* barium orthophosphate (R-3m), holes: r²SCAN with spin–orbit coupling thermopower at 600 K for a doping level of 1e+18 cm⁻³ 792 μV K⁻¹, thermopower at 600 K for a doping level of 1e+19 cm⁻³ 594 μV K⁻¹, thermopower at 600 K for a doping level of 1e+20 cm⁻³ 396 μV K⁻¹, thermopower at 600 K for a doping level of 1e+21 cm⁻³ 207 μV K⁻¹
* YP7 (P21/c), holes: HSE06 with spin–orbit coupling thermopower at 600 K for a doping level of 1e+18 cm⁻³ 653 μV K⁻¹, thermopower at 600 K for a doping level of 1e+19 cm⁻³ 455 μV K⁻¹, thermopower at 600 K for a doping level of 1e+20 cm⁻³ 259 μV K⁻¹, thermopower at 600 K for a doping level of 1e+21 cm⁻³ 82 μV K⁻¹
* Mo₃Al₈ (C2/m), electrons in the conduction band: r²SCAN with spin–orbit coupling (remark: The undoped crystal's own electrons and holes change the coefficient by 10 μV/K or more up to 10²⁰ per cm³ at 300 K, up to 10²⁰ at 600 K and up to 10²⁰ at 900 K, and the second set's often at heavier doping and lower temperature too. Those values hang on the overlap, and on giving electrons and holes the same relaxation time. HSE06 gives these bands a gap of 0.18 eV) thermopower at 600 K for a doping level of 1e+18 cm⁻³ -45 μV K⁻¹, thermopower at 600 K for a doping level of 1e+19 cm⁻³ -48 μV K⁻¹, thermopower at 600 K for a doping level of 1e+20 cm⁻³ -71 μV K⁻¹, thermopower at 600 K for a doping level of 1e+21 cm⁻³ -43 μV K⁻¹
* USb2O6 (C2/m), electrons: HSE06 with spin–orbit coupling (remark: The electrons are so heavy that they may hop rather than move in bands, which the calculation assumes) thermopower at 600 K for a doping level of 1e+18 cm⁻³ -849 μV K⁻¹, thermopower at 600 K for a doping level of 1e+19 cm⁻³ -650 μV K⁻¹, thermopower at 600 K for a doping level of 1e+20 cm⁻³ -452 μV K⁻¹, thermopower at 600 K for a doping level of 1e+21 cm⁻³ -250 μV K⁻¹
* Y₃Ga₅TiO₁₄ (P321), holes: HSE06 with spin–orbit coupling thermopower at 600 K for a doping level of 1e+18 cm⁻³ 743 μV K⁻¹, thermopower at 600 K for a doping level of 1e+19 cm⁻³ 545 μV K⁻¹, thermopower at 600 K for a doping level of 1e+20 cm⁻³ 347 μV K⁻¹, thermopower at 600 K for a doping level of 1e+21 cm⁻³ 160 μV K⁻¹
* ordered Sc₀.₂₅Ga₀.₇₅N (Cm), electrons in the conduction band: HSE06 with spin–orbit coupling thermopower at 600 K for a doping level of 1e+18 cm⁻³ -396 μV K⁻¹, thermopower at 600 K for a doping level of 1e+19 cm⁻³ -206 μV K⁻¹, thermopower at 600 K for a doping level of 1e+20 cm⁻³ -67 μV K⁻¹
* perovskite sodium magnesium hydride, holes: HSE06 with spin–orbit coupling thermopower at 600 K for a doping level of 1e+18 cm⁻³ 640 μV K⁻¹, thermopower at 600 K for a doping level of 1e+19 cm⁻³ 443 μV K⁻¹, thermopower at 600 K for a doping level of 1e+20 cm⁻³ 256 μV K⁻¹, thermopower at 600 K for a doping level of 1e+21 cm⁻³ 134 μV K⁻¹
* Pb2Ti3O8 (C2/m), holes: HSE06 with spin–orbit coupling thermopower at 600 K for a doping level of 1e+18 cm⁻³ 548 μV K⁻¹, thermopower at 600 K for a doping level of 1e+19 cm⁻³ 351 μV K⁻¹, thermopower at 600 K for a doping level of 1e+20 cm⁻³ 168 μV K⁻¹, thermopower at 600 K for a doping level of 1e+21 cm⁻³ 50 μV K⁻¹
* Cu₂Nb₈O₂₁ (C2/m), electrons in the conduction band: r²SCAN with spin–orbit coupling (remark: The undoped crystal's own electrons and holes change the coefficient by 10 μV/K or more up to 10¹⁹ per cm³ at 900 K, and the second set's often at heavier doping and lower temperature too. Those values hang on the gap, and on giving electrons and holes the same relaxation time. r2SCAN usually makes a gap too narrow. HSE06 gives these bands a gap of 2.09 eV) thermopower at 600 K for a doping level of 1e+18 cm⁻³ -715 μV K⁻¹, thermopower at 600 K for a doping level of 1e+19 cm⁻³ -519 μV K⁻¹, thermopower at 600 K for a doping level of 1e+20 cm⁻³ -321 μV K⁻¹, thermopower at 600 K for a doping level of 1e+21 cm⁻³ -125 μV K⁻¹
* RbNdO₂ (R-3m), electrons in the conduction band: HSE thermopower at 600 K for a doping level of 1e+18 cm⁻³ -621 μV K⁻¹, thermopower at 600 K for a doping level of 1e+19 cm⁻³ -423 μV K⁻¹, thermopower at 600 K for a doping level of 1e+20 cm⁻³ -231 μV K⁻¹, thermopower at 600 K for a doping level of 1e+21 cm⁻³ -81 μV K⁻¹
* SrSbSe₂F (P4/nmm), holes: HSE06 with spin–orbit coupling thermopower at 600 K for a doping level of 1e+19 cm⁻³ 45 μV K⁻¹, thermopower at 600 K for a doping level of 1e+20 cm⁻³ 67 μV K⁻¹
* NdRh3C (Pm-3m), electrons: r²SCAN with spin–orbit coupling (remark: The undoped crystal's own electrons and holes change the coefficient by 10 μV/K or more up to 10²¹ per cm³ at 300 K, up to 10²¹ at 600 K and up to 10²¹ at 900 K, and the second set's often at heavier doping and lower temperature too. Those values hang on the overlap, and on giving electrons and holes the same relaxation time. r2SCAN can close a real gap. In the DFT code and without spin-orbit coupling, HSE06 gives these bands no gap) thermopower at 600 K for a doping level of 1e+18 cm⁻³ -12 μV K⁻¹, thermopower at 600 K for a doping level of 1e+19 cm⁻³ -12 μV K⁻¹, thermopower at 600 K for a doping level of 1e+20 cm⁻³ -12 μV K⁻¹, thermopower at 600 K for a doping level of 1e+21 cm⁻³ -14 μV K⁻¹
* gallium tantalate (C2/m), electrons in the conduction band: r²SCAN with spin–orbit coupling thermopower at 600 K for a doping level of 1e+18 cm⁻³ -745 μV K⁻¹, thermopower at 600 K for a doping level of 1e+19 cm⁻³ -547 μV K⁻¹, thermopower at 600 K for a doping level of 1e+20 cm⁻³ -349 μV K⁻¹, thermopower at 600 K for a doping level of 1e+21 cm⁻³ -161 μV K⁻¹
* SnS2 (R-3m), holes: r²SCAN with spin–orbit coupling thermopower at 600 K for a doping level of 1e+18 cm⁻³ 764 μV K⁻¹, thermopower at 600 K for a doping level of 1e+19 cm⁻³ 566 μV K⁻¹, thermopower at 600 K for a doping level of 1e+20 cm⁻³ 368 μV K⁻¹, thermopower at 600 K for a doping level of 1e+21 cm⁻³ 183 μV K⁻¹
* TlAgI₂ (I4/mcm), electrons in the conduction band: HSE06 with spin–orbit coupling thermopower at 600 K for a doping level of 1e+18 cm⁻³ -494 μV K⁻¹, thermopower at 600 K for a doping level of 1e+19 cm⁻³ -299 μV K⁻¹, thermopower at 600 K for a doping level of 1e+20 cm⁻³ -126 μV K⁻¹
* K2ZnSi2O6 (C2221), electrons: r²SCAN with spin–orbit coupling thermopower at 600 K for a doping level of 1e+18 cm⁻³ -484 μV K⁻¹, thermopower at 600 K for a doping level of 1e+19 cm⁻³ -289 μV K⁻¹, thermopower at 600 K for a doping level of 1e+20 cm⁻³ -118 μV K⁻¹
* alpha-Na₂PtO₃ (C2/c), electrons in the conduction band: r²SCAN with spin–orbit coupling thermopower at 600 K for a doping level of 1e+18 cm⁻³ -718 μV K⁻¹, thermopower at 600 K for a doping level of 1e+19 cm⁻³ -520 μV K⁻¹, thermopower at 600 K for a doping level of 1e+20 cm⁻³ -324 μV K⁻¹, thermopower at 600 K for a doping level of 1e+21 cm⁻³ -139 μV K⁻¹
* YInWO6 (P42nm), electrons: HSE06 with spin–orbit coupling thermopower at 600 K for a doping level of 1e+18 cm⁻³ -728 μV K⁻¹, thermopower at 600 K for a doping level of 1e+19 cm⁻³ -530 μV K⁻¹, thermopower at 600 K for a doping level of 1e+20 cm⁻³ -332 μV K⁻¹, thermopower at 600 K for a doping level of 1e+21 cm⁻³ -139 μV K⁻¹
* Al₂BiSb (I-42d), holes: r²SCAN with spin–orbit coupling (remark: The undoped crystal's own electrons and holes change the coefficient by 10 μV/K or more up to 10¹⁸ per cm³ at 900 K, and the second set's often at heavier doping and lower temperature too. Those values hang on the gap, and on giving electrons and holes the same relaxation time. r2SCAN usually makes a gap too narrow. HSE06 gives these bands a gap of 0.86 eV) thermopower at 600 K for a doping level of 1e+18 cm⁻³ 506 μV K⁻¹, thermopower at 600 K for a doping level of 1e+19 cm⁻³ 311 μV K⁻¹, thermopower at 600 K for a doping level of 1e+20 cm⁻³ 137 μV K⁻¹
* tantala (C2), holes: r²SCAN with spin–orbit coupling thermopower at 600 K for a doping level of 1e+18 cm⁻³ 692 μV K⁻¹, thermopower at 600 K for a doping level of 1e+19 cm⁻³ 495 μV K⁻¹, thermopower at 600 K for a doping level of 1e+20 cm⁻³ 304 μV K⁻¹, thermopower at 600 K for a doping level of 1e+21 cm⁻³ 152 μV K⁻¹
* diindium pentatelluride (C2/m), holes: r²SCAN with spin–orbit coupling (remark: The undoped crystal's own electrons and holes change the coefficient by 10 μV/K or more up to 10¹⁹ per cm³ at 900 K, and the second set's often at heavier doping and lower temperature too. Those values hang on the gap, and on giving electrons and holes the same relaxation time. r2SCAN usually makes a gap too narrow) thermopower at 600 K for a doping level of 1e+18 cm⁻³ 643 μV K⁻¹, thermopower at 600 K for a doping level of 1e+19 cm⁻³ 447 μV K⁻¹, thermopower at 600 K for a doping level of 1e+20 cm⁻³ 256 μV K⁻¹, thermopower at 600 K for a doping level of 1e+21 cm⁻³ 98 μV K⁻¹
* Y4TiO4Se4 (C2/m), electrons: r²SCAN with spin–orbit coupling (remark: The undoped crystal's own electrons and holes change the coefficient by 10 μV/K or more up to 10¹⁸ per cm³ at 600 K and up to 10¹⁹ at 900 K, and the second set's often at heavier doping and lower temperature too. Those values hang on the gap, and on giving electrons and holes the same relaxation time. r2SCAN usually makes a gap too narrow. HSE06 gives these bands a gap of 1.18 eV) thermopower at 600 K for a doping level of 1e+18 cm⁻³ -481 μV K⁻¹, thermopower at 600 K for a doping level of 1e+19 cm⁻³ -424 μV K⁻¹, thermopower at 600 K for a doping level of 1e+20 cm⁻³ -229 μV K⁻¹, thermopower at 600 K for a doping level of 1e+21 cm⁻³ -25 μV K⁻¹
* hexagonal Pd₂Ge, electrons in the conduction band: r²SCAN with spin–orbit coupling (remark: The undoped crystal's own electrons and holes change the coefficient by 10 μV/K or more up to 10²¹ per cm³ at 300 K, up to 10²¹ at 600 K and up to 10²¹ at 900 K, and the second set's often at heavier doping and lower temperature too. Those values, of which some even have their sign reversed, hang on the overlap, and on giving electrons and holes the same relaxation time. HSE06 gives these bands no gap) thermopower at 600 K for a doping level of 1e+18 cm⁻³ 6 μV K⁻¹, thermopower at 600 K for a doping level of 1e+19 cm⁻³ 6 μV K⁻¹, thermopower at 600 K for a doping level of 1e+20 cm⁻³ 6 μV K⁻¹, thermopower at 600 K for a doping level of 1e+21 cm⁻³ 6 μV K⁻¹
* Sr5Bi2O2 (P4/mmm), holes: HSE06 with spin–orbit coupling thermopower at 600 K for a doping level of 1e+18 cm⁻³ 411 μV K⁻¹, thermopower at 600 K for a doping level of 1e+19 cm⁻³ 231 μV K⁻¹, thermopower at 600 K for a doping level of 1e+20 cm⁻³ 110 μV K⁻¹
* CaVSbO6 (P-31c), holes: r²SCAN with spin–orbit coupling (remark: The holes are so heavy that they may hop rather than move in bands, which the calculation assumes) thermopower at 600 K for a doping level of 1e+18 cm⁻³ 850 μV K⁻¹, thermopower at 600 K for a doping level of 1e+19 cm⁻³ 652 μV K⁻¹, thermopower at 600 K for a doping level of 1e+20 cm⁻³ 453 μV K⁻¹, thermopower at 600 K for a doping level of 1e+21 cm⁻³ 255 μV K⁻¹
* LiGa (Fd-3m), holes: r²SCAN with spin–orbit coupling (remark: The undoped crystal's own electrons and holes change the coefficient by 10 μV/K or more up to 10²⁰ per cm³ at 300 K, up to 10²⁰ at 600 K and up to 10²⁰ at 900 K, and the second set's often at heavier doping and lower temperature too. Those values, of which some even have their sign reversed, hang on the overlap, and on giving electrons and holes the same relaxation time. r2SCAN can close a real gap. HSE06 gives these bands no gap) thermopower at 600 K for a doping level of 1e+18 cm⁻³ -10 μV K⁻¹, thermopower at 600 K for a doping level of 1e+19 cm⁻³ -9 μV K⁻¹, thermopower at 600 K for a doping level of 1e+20 cm⁻³ 1 μV K⁻¹, thermopower at 600 K for a doping level of 1e+21 cm⁻³ 26 μV K⁻¹
* Cs₂PaF₇ (C2/c), holes: HSE06 with spin–orbit coupling (remark: The holes are so heavy that they may hop rather than move in bands, which the calculation assumes) thermopower at 600 K for a doping level of 1e+18 cm⁻³ 784 μV K⁻¹, thermopower at 600 K for a doping level of 1e+19 cm⁻³ 586 μV K⁻¹, thermopower at 600 K for a doping level of 1e+20 cm⁻³ 387 μV K⁻¹, thermopower at 600 K for a doping level of 1e+21 cm⁻³ 185 μV K⁻¹
* NaLa₂(CO₃)₃F (P-6m2), holes: r²SCAN with spin–orbit coupling thermopower at 600 K for a doping level of 1e+18 cm⁻³ 671 μV K⁻¹, thermopower at 600 K for a doping level of 1e+19 cm⁻³ 473 μV K⁻¹, thermopower at 600 K for a doping level of 1e+20 cm⁻³ 275 μV K⁻¹, thermopower at 600 K for a doping level of 1e+21 cm⁻³ 86 μV K⁻¹
* BaAg₂SiSe₄ (I222), electrons in the conduction band: r²SCAN with spin–orbit coupling (remark: The undoped crystal's own electrons and holes change the coefficient by 10 μV/K or more up to 10¹⁸ per cm³ at 900 K, and the second set's often at heavier doping and lower temperature too. Those values hang on the gap, and on giving electrons and holes the same relaxation time. r2SCAN usually makes a gap too narrow. HSE06 gives these bands a gap of 1.23 eV) thermopower at 600 K for a doping level of 1e+18 cm⁻³ -411 μV K⁻¹, thermopower at 600 K for a doping level of 1e+19 cm⁻³ -224 μV K⁻¹, thermopower at 600 K for a doping level of 1e+20 cm⁻³ -102 μV K⁻¹
* BaHfS3 (Pnma), electrons: r²SCAN with spin–orbit coupling thermopower at 600 K for a doping level of 1e+18 cm⁻³ -598 μV K⁻¹, thermopower at 600 K for a doping level of 1e+19 cm⁻³ -403 μV K⁻¹, thermopower at 600 K for a doping level of 1e+20 cm⁻³ -228 μV K⁻¹, thermopower at 600 K for a doping level of 1e+21 cm⁻³ -78 μV K⁻¹
* YCd₄O(BO₃)₃ (Cm), electrons in the conduction band: r²SCAN with spin–orbit coupling thermopower at 600 K for a doping level of 1e+18 cm⁻³ -466 μV K⁻¹, thermopower at 600 K for a doping level of 1e+19 cm⁻³ -272 μV K⁻¹, thermopower at 600 K for a doping level of 1e+20 cm⁻³ -105 μV K⁻¹
* CoSc₇Cl₁₂ (R-3), electrons in the conduction band: r²SCAN with spin–orbit coupling (remark: The undoped crystal's own electrons and holes change the coefficient by 10 μV/K or more up to 10²⁰ per cm³ at 300 K, up to 10²¹ at 600 K and up to 10²¹ at 900 K, and the second set's often at heavier doping and lower temperature too. Those values, of which some even have their sign reversed, hang on the gap, and on giving electrons and holes the same relaxation time. r2SCAN usually makes a gap too narrow. HSE06 gives these bands a gap of 0.65 eV; The electrons are so heavy that they may hop rather than move in bands, which the calculation assumes) thermopower at 600 K for a doping level of 1e+18 cm⁻³ 212 μV K⁻¹, thermopower at 600 K for a doping level of 1e+19 cm⁻³ 211 μV K⁻¹, thermopower at 600 K for a doping level of 1e+20 cm⁻³ 194 μV K⁻¹, thermopower at 600 K for a doping level of 1e+21 cm⁻³ -43 μV K⁻¹